DFT results

Calculations on free holes in Mg$_2$Ga$_2$Se$_2$S$_3$ (space group P$\bar{3}$m1, no. 164) with r²SCAN with spin–orbit coupling yield a peak thermoelectric power factor per relaxation time at room temperature of 9.7 ×10¹⁰ W/(m K² s), a peak thermoelectric power factor per relaxation time at 600 K of 19 ×10¹⁰ W/(m K² s) and a peak thermoelectric power factor per relaxation time at 900 K of 30 ×10¹⁰ W/(m K² s). Calculations on electrons in the conduction band of Ba$_3$YScS$_6$ (space group R$\bar{3}$c, no. 167) with r²SCAN with spin–orbit coupling yield a peak thermoelectric power factor per relaxation time at room temperature of 23 ×10¹⁰ W/(m K² s), a peak thermoelectric power factor per relaxation time at 600 K of 31 ×10¹⁰ W/(m K² s) and a peak thermoelectric power factor per relaxation time at 900 K of 33 ×10¹⁰ W/(m K² s). With HSE06 with spin–orbit coupling, we obtain for free holes in Na$_2$TeO$_3$ (disodium tellurite) (space group P2$_1$/c, no. 14) a peak thermoelectric power factor per relaxation time at room temperature of 6.8 ×10¹⁰ W/(m K² s), a peak thermoelectric power factor per relaxation time at 600 K of 14 ×10¹⁰ W/(m K² s) and a peak thermoelectric power factor per relaxation time at 900 K of 20 ×10¹⁰ W/(m K² s). With r²SCAN with spin–orbit coupling, we obtain for electrons in the conduction band of gamma-bismuth pyrostannate a peak thermoelectric power factor per relaxation time at room temperature of 6.7 ×10¹⁰ W/(m K² s), a peak thermoelectric power factor per relaxation time at 600 K of 15 ×10¹⁰ W/(m K² s) and a peak thermoelectric power factor per relaxation time at 900 K of 23 ×10¹⁰ W/(m K² s). Calculations on holes in marcasite-type FeP2 (space group Pnnm) with r²SCAN with spin–orbit coupling (remark: The undoped crystal's own electrons and holes change the coefficient by 10 μV/K or more up to 10¹⁹ per cm³ at 600 K and up to 10²⁰ at 900 K, and the second set's often at heavier doping and lower temperature too. Those values, of which some even have their sign reversed, hang on the gap, and on giving electrons and holes the same relaxation time. r2SCAN usually makes a gap too narrow. HSE06 gives these bands a gap of 1.54 eV) yield a peak thermoelectric power factor per relaxation time at room temperature of 28 ×10¹⁰ W/(m K² s), a peak thermoelectric power factor per relaxation time at 600 K of 57 ×10¹⁰ W/(m K² s) and a peak thermoelectric power factor per relaxation time at 900 K of 69 ×10¹⁰ W/(m K² s). With HSE06 with spin–orbit coupling, we obtain for electrons in the conduction band of SrRh$_2$(P$_2$O$_7$)$_2$ (space group P$\bar{1}$, no. 2) a peak thermoelectric power factor per relaxation time at room temperature of 16 ×10¹⁰ W/(m K² s), a peak thermoelectric power factor per relaxation time at 600 K of 31 ×10¹⁰ W/(m K² s) and a peak thermoelectric power factor per relaxation time at 900 K of 34 ×10¹⁰ W/(m K² s). With HSE06 with spin–orbit coupling, we obtain for electrons in the conduction band of Ba$_2$AgSbO$_6$ (space group I4/m, no. 87) a peak thermoelectric power factor per relaxation time at room temperature of 23 ×10¹⁰ W/(m K² s), a peak thermoelectric power factor per relaxation time at 600 K of 43 ×10¹⁰ W/(m K² s) and a peak thermoelectric power factor per relaxation time at 900 K of 52 ×10¹⁰ W/(m K² s). With HSE06 with spin–orbit coupling, we obtain for free holes in YAgTe$_2$ (space group P$\bar{4}$2$_1$m, no. 113) a peak thermoelectric power factor per relaxation time at room temperature of 5.7 ×10¹⁰ W/(m K² s), a peak thermoelectric power factor per relaxation time at 600 K of 20 ×10¹⁰ W/(m K² s) and a peak thermoelectric power factor per relaxation time at 900 K of 42 ×10¹⁰ W/(m K² s). Calculations on electrons in the conduction band of AsSeS (space group P2$_1$, no. 4) with r²SCAN with spin–orbit coupling (remark: The undoped crystal's own electrons and holes change the coefficient by 10 μV/K or more up to 10¹⁸ per cm³ at 900 K, and the second set's often at heavier doping and lower temperature too. Those values hang on the gap, and on giving electrons and holes the same relaxation time. r2SCAN usually makes a gap too narrow. HSE06 gives these bands a gap of 1.90 eV) yield a peak thermoelectric power factor per relaxation time at room temperature of 12 ×10¹⁰ W/(m K² s), a peak thermoelectric power factor per relaxation time at 600 K of 23 ×10¹⁰ W/(m K² s) and a peak thermoelectric power factor per relaxation time at 900 K of 29 ×10¹⁰ W/(m K² s). Calculations on electrons in the conduction band of AgInGeSe$_4$ (space group I$\bar{4}$, no. 82) with HSE06 with spin–orbit coupling yield a peak thermoelectric power factor per relaxation time at room temperature of 1.8 ×10¹⁰ W/(m K² s), a peak thermoelectric power factor per relaxation time at 600 K of 5.7 ×10¹⁰ W/(m K² s) and a peak thermoelectric power factor per relaxation time at 900 K of 14 ×10¹⁰ W/(m K² s). With r²SCAN with spin–orbit coupling, we obtain for electrons in the conduction band of YScO$_2$Se (space group P2$_1$/m, no. 11) a peak thermoelectric power factor per relaxation time at room temperature of 7.5 ×10¹⁰ W/(m K² s), a peak thermoelectric power factor per relaxation time at 600 K of 21 ×10¹⁰ W/(m K² s) and a peak thermoelectric power factor per relaxation time at 900 K of 36 ×10¹⁰ W/(m K² s). With HSE06 with spin–orbit coupling, we obtain for electrons in the conduction band of ScGaAl$_2$O$_6$ (space group C2/c, no. 15) a peak thermoelectric power factor per relaxation time at room temperature of 2.6 ×10¹⁰ W/(m K² s), a peak thermoelectric power factor per relaxation time at 600 K of 9.7 ×10¹⁰ W/(m K² s) and a peak thermoelectric power factor per relaxation time at 900 K of 18 ×10¹⁰ W/(m K² s). With r²SCAN with spin–orbit coupling, we obtain for electrons in WO3 (space group Cmcm) a peak thermoelectric power factor per relaxation time at room temperature of 18 ×10¹⁰ W/(m K² s), a peak thermoelectric power factor per relaxation time at 600 K of 43 ×10¹⁰ W/(m K² s) and a peak thermoelectric power factor per relaxation time at 900 K of 68 ×10¹⁰ W/(m K² s). With r²SCAN with spin–orbit coupling, we obtain for electrons in BiCuO2 (space group P21/m) (remark: The undoped crystal's own electrons and holes change the coefficient by 10 μV/K or more up to 10¹⁸ per cm³ at 900 K, and the second set's often at heavier doping and lower temperature too. Those values hang on the gap, and on giving electrons and holes the same relaxation time. r2SCAN usually makes a gap too narrow. HSE06 gives these bands a gap of 1.75 eV) a peak thermoelectric power factor per relaxation time at room temperature of 4.3 ×10¹⁰ W/(m K² s), a peak thermoelectric power factor per relaxation time at 600 K of 15 ×10¹⁰ W/(m K² s) and a peak thermoelectric power factor per relaxation time at 900 K of 29 ×10¹⁰ W/(m K² s). Calculations on electrons in the conduction band of TlLuTe$_2$ (space group R$\bar{3}$m, no. 166) with r²SCAN with spin–orbit coupling (remark: The undoped crystal's own electrons and holes change the coefficient by 10 μV/K or more up to 10¹⁸ per cm³ at 600 K and up to 10¹⁹ at 900 K, and the second set's often at heavier doping and lower temperature too. Those values hang on the gap, and on giving electrons and holes the same relaxation time. r2SCAN usually makes a gap too narrow. HSE06 gives these bands a gap of 0.79 eV) yield a peak thermoelectric power factor per relaxation time at room temperature of 28 ×10¹⁰ W/(m K² s), a peak thermoelectric power factor per relaxation time at 600 K of 56 ×10¹⁰ W/(m K² s) and a peak thermoelectric power factor per relaxation time at 900 K of 83 ×10¹⁰ W/(m K² s). Calculations on electrons in SrAl2O(BO3)2 (space group R-3c) with HSE06 with spin–orbit coupling yield a peak thermoelectric power factor per relaxation time at room temperature of 3.1 ×10¹⁰ W/(m K² s), a peak thermoelectric power factor per relaxation time at 600 K of 7.9 ×10¹⁰ W/(m K² s) and a peak thermoelectric power factor per relaxation time at 900 K of 14 ×10¹⁰ W/(m K² s).